First-principles data

Boltzmann equation in the hybrid HSE06 run on CaCuPt2O6 (Cmmm), temperature: 300 (remark: without scattering by spins) finished: average lattice thermal conductivity at 300 K from the Boltzmann transport equation (HSE06) = 45.96 W/m-K, lowest directional lattice thermal conductivity at 300 K from the Boltzmann transport equation with HSE06 = 29.14 W/m-K, lattice thermal conductivity anisotropy ratio κ_max/κ_min at 300 K (BTE, HSE06) = 2.43